{"formula": "As₃Ga₂In₄Sb₃", "sg": "P3m1", "case": "uniaxial strain ε = -0.5% along [11̄00]", "xc": "PET-OMat-S (machine-learned potential)", "lowest zone-center optical phonon frequency (negative if imaginary) [cm⁻¹]": 23.61}
{"formula": "SrGa2O4", "sg": "Fd-3m", "case": "on the lattice of SrSc2O4", "xc": "mTASK", "computed band gap Eg [eV]": 3.30, "measured": "unstrained SrGa2O4 (phase not stated): optical gap 4.7 eV (optical absorption)"}
{"formula": "Al₁₄Mg₃O₂₄", "sg": "Cm", "case": "beryllium-on-aluminum substitution, 2a site at x = 0.67, y = 0, z = 0.67, growth conditions giving the lowest defect formation energy", "xc": "r²SCAN with HSE06 band edges", "remark": "further charges may be stable", "midgap formation energy [eV]": 0.27}
{"formula": "Sc2Te3", "sg": "P-31c", "xc": "r²SCAN+rVV10", "incompressibility [GPa]": 42}
{"formula": "AsBa₄La₄Sb₃", "sg": "Amm2", "xc": "DFT-PBEsol", "atomic volume [Å3/atom]": 35.4}
{"formula": "BrF₄LiU", "sg": "C2/m", "xc": "r²SCAN+U", "hole eff. mass (2° from c) [m₀]": 25}
{"formula": "Ca4Cu", "sg": "C2/m", "case": "(100) surface", "xc": "DFT (r2SCAN)", "work function φ [eV]": 2.90}
{"formula": "AlCuGaNb", "sg": "Pmmm", "xc": "DFT (r2SCAN)", "Nb 4d contribution to N(EF) in states per eV per Nb atom": 0.55, "Cu 3d contribution to N(EF) in states per eV per Cu atom": 0.068, "Ga 4s contribution to N(EF) in states per eV per Ga atom": 0.005, "Ga 4p contribution to N(EF) in states per eV per Ga atom": 0.10, "Al 3p contribution to N(EF) in states per eV per Al atom": 0.077}
{"formula": "F₆VZn", "sg": "R3̄m", "xc": "DFT (r2SCAN)", "lowest zone-center optical phonon frequency (negative if imaginary) [cm⁻¹]": -136.1}
{"formula": "GeRuS", "sg": "Pmn2₁", "xc": "DFT (r2SCAN)", "vibrational free energy at 50 K [meV per atom]": 45, "vibrational free energy at 100 K [meV per atom]": 43, "vibrational free energy at 200 K [meV per atom]": 32, "vibrational free energy at 298 K [meV per atom]": 11, "vibrational free energy at 600 K [meV per atom]": -94, "vibrational free energy at 1000 K [meV per atom]": -291}
{"formula": "LaRu2Al2B", "sg": "P4/mmm", "xc": "DFT (r2SCAN)", "dNN(Ru–B) [Å]": 2.11, "dNN(Ru–Al) [Å]": 2.54, "dNN(La–B) [Å]": 2.84}
{"formula": "La2Rh4As3P", "sg": "P-4m2", "xc": "DFT (r2SCAN)", "heat of formation [eV/atom]": -1.11}